GaTeS3 (P21/c) (300 K) was studied in r²SCAN+rVV10, where its frequency at 50% cumulative lattice thermal conductivity equals 33 1/cm and its frequency at 90% cumulative lattice thermal conductivity equals 152 1/cm.
Within r2SCAN, terbium copper antimonide (Tb3Cu3Sb4) (I-43d) (300 K) is found to have a frequency at 50% cumulative lattice thermal conductivity of 40 1/cm and a frequency at 90% cumulative lattice thermal conductivity of 112 1/cm.
Within r2SCAN, cerium copper hydride (CeCuH4) (Ama2) (300 K) is found to have a frequency at 50% cumulative lattice thermal conductivity of 70 1/cm and a frequency at 90% cumulative lattice thermal conductivity of 118 1/cm.
Tm(SO4)(OH) (P21/c) (600 K) was studied in r2SCAN, where its frequency at 50% cumulative lattice thermal conductivity equals 47 1/cm and its frequency at 90% cumulative lattice thermal conductivity equals 193 1/cm.
Within r2SCAN, barium strontium silicide (BaSrSi) (Pnma) (300 K) is found to have a frequency at 50% cumulative lattice thermal conductivity of 33 1/cm and a frequency at 90% cumulative lattice thermal conductivity of 113 1/cm.
Within r²SCAN+rVV10, IrBr3 (C2/m) (at 600 K) is found to have a frequency at 50% cumulative lattice thermal conductivity of 39 1/cm and a frequency at 90% cumulative lattice thermal conductivity of 90 1/cm.
bismuth manganese ruthenium oxide (Bi2MnRuO8) (Cmmm) (300 K) was studied in r²SCAN+U, where its frequency at 50% cumulative lattice thermal conductivity equals 66 1/cm and its frequency at 90% cumulative lattice thermal conductivity equals 183 1/cm.
Sr4P2Se (Fd-3m) (300 K) was studied in r²SCAN+rVV10, where its frequency at 50% cumulative lattice thermal conductivity equals 36 1/cm and its frequency at 90% cumulative lattice thermal conductivity equals 103 1/cm.
HfZrGa (Fmmm) (at 600 K) was studied in r2SCAN, where its frequency at 50% cumulative lattice thermal conductivity equals 65 1/cm and its frequency at 90% cumulative lattice thermal conductivity equals 139 1/cm.
Within r²SCAN+rVV10, MnInGaS4 (R3m) (at 600 K) is found to have a frequency at 50% cumulative lattice thermal conductivity of 51 1/cm and a frequency at 90% cumulative lattice thermal conductivity of 111 1/cm.
Within r2SCAN, Sr3Ga3Ge2NbO14 (P321) (300 K) is found to have a frequency at 50% cumulative lattice thermal conductivity of 52 1/cm and a frequency at 90% cumulative lattice thermal conductivity of 230 1/cm.
RbDyO2 (R-3m) (at 600 K) was studied in r2SCAN, where its frequency at 50% cumulative lattice thermal conductivity equals 83 1/cm and its frequency at 90% cumulative lattice thermal conductivity equals 166 1/cm.
Within r2SCAN, barium iridium oxide (Ba2IrO5) (Pnma) (600 K) is found to have a frequency at 50% cumulative lattice thermal conductivity of 45 1/cm and a frequency at 90% cumulative lattice thermal conductivity of 214 1/cm.
GeSiON2 (P21) (600 K) was studied in r2SCAN, where its frequency at 50% cumulative lattice thermal conductivity equals 77 1/cm and its frequency at 90% cumulative lattice thermal conductivity equals 174 1/cm.
Within r2SCAN, CdIn2GeN4 (I-42m) (300 K) is found to have a frequency at 50% cumulative lattice thermal conductivity of 61 1/cm and a frequency at 90% cumulative lattice thermal conductivity of 127 1/cm.
ZnIn2Se3S (P1) (300 K) was studied in r²SCAN+rVV10, where its frequency at 50% cumulative lattice thermal conductivity equals 34 1/cm and its frequency at 90% cumulative lattice thermal conductivity equals 64 1/cm.
yttrium chromium iridium oxide (YCrIrO6) (P-31c) (300 K) was studied in r²SCAN+U, where its frequency at 50% cumulative lattice thermal conductivity equals 66 1/cm and its frequency at 90% cumulative lattice thermal conductivity equals 153 1/cm.
ordered W0.875Mo0.125 (Im-3m) (600 K) was studied in r2SCAN, where its frequency at 50% cumulative lattice thermal conductivity equals 121 1/cm and its frequency at 90% cumulative lattice thermal conductivity equals 171 1/cm.
Within r2SCAN, LaScGe2O7 (C2) (300 K) is found to have a frequency at 50% cumulative lattice thermal conductivity of 61 1/cm and a frequency at 90% cumulative lattice thermal conductivity of 259 1/cm.
Within r2SCAN, ternesite (calcium sulfosilicate) (300 K) is found to have a frequency at 90% cumulative lattice thermal conductivity of 344 1/cm.
yttrium silver hafnium sulfide (YAgHfS4) (Imma) (300 K) was studied in r2SCAN, where its frequency at 50% cumulative lattice thermal conductivity equals 32 1/cm and its frequency at 90% cumulative lattice thermal conductivity equals 111 1/cm.
D022 NbAl3 (I4/mmm) (at 600 K) was studied in r2SCAN, where its frequency at 50% cumulative lattice thermal conductivity equals 171 1/cm and its frequency at 90% cumulative lattice thermal conductivity equals 286 1/cm.
scandium vanadium telluride (Sc2VTe4) (Cm) (600 K) was studied in r²SCAN+rVV10, where its frequency at 50% cumulative lattice thermal conductivity equals 44 1/cm and its frequency at 90% cumulative lattice thermal conductivity equals 82 1/cm.
barium yttrium telluride (BaY2Te4) (Pnma) (600 K) was studied in r²SCAN+rVV10, where its frequency at 50% cumulative lattice thermal conductivity equals 35 1/cm and its frequency at 90% cumulative lattice thermal conductivity equals 86 1/cm.
Within r2SCAN, bismuth indium tantalum oxide (BiInTa2O8) (P-1) (600 K) is found to have a frequency at 50% cumulative lattice thermal conductivity of 56 1/cm and a frequency at 90% cumulative lattice thermal conductivity of 408 1/cm.
Within r²SCAN+rVV10, potassium palladium phosphide (K2PdP2) (Cmcm) (300 K) is found to have a frequency at 50% cumulative lattice thermal conductivity of 40 1/cm and a frequency at 90% cumulative lattice thermal conductivity of 119 1/cm.
Within r2SCAN, Zr4O5N2 (I4cm) (600 K) is found to have a frequency at 50% cumulative lattice thermal conductivity of 64 1/cm and a frequency at 90% cumulative lattice thermal conductivity of 197 1/cm.
Within r²SCAN+rVV10, Cr2Te2BrCl (Pmm2) (at 600 K) is found to have a frequency at 50% cumulative lattice thermal conductivity of 48 1/cm and a frequency at 90% cumulative lattice thermal conductivity of 101 1/cm.
orthorhombic Sr2Si (Pnma) (at 300 K) was studied in r2SCAN, where its frequency at 50% cumulative lattice thermal conductivity equals 41 1/cm and its frequency at 90% cumulative lattice thermal conductivity equals 118 1/cm.
CaBi(BO3)2 (R-3) (600 K) was studied in r2SCAN, where its frequency at 50% cumulative lattice thermal conductivity equals 60 1/cm and its frequency at 90% cumulative lattice thermal conductivity equals 187 1/cm.
olivine-type Mg2SiSe4 (300 K) was studied in r2SCAN, where its frequency at 50% cumulative lattice thermal conductivity equals 46 1/cm and its frequency at 90% cumulative lattice thermal conductivity equals 104 1/cm.
titanium vanadium oxide (Ti3V2O9) (C2/c) (600 K) was studied in r²SCAN+U, where its frequency at 50% cumulative lattice thermal conductivity equals 86 1/cm and its frequency at 90% cumulative lattice thermal conductivity equals 260 1/cm.